Computed values

formula	space group	theory	hyperbolic window width [eV]	interband ε2 averaged over 800–2500 nm
Mg7In2Ga2	C2/m	DFT-r2SCAN	0.00	88
Ba₄Sn₅Ge₂	P2/m	DFT-r2SCAN	0.00	29
Ni₇ZnAs₂	I4/mmm	DFT-r2SCAN	0.00	44
Ba3Ag2In4	C2/m	DFT-r2SCAN	0.00	26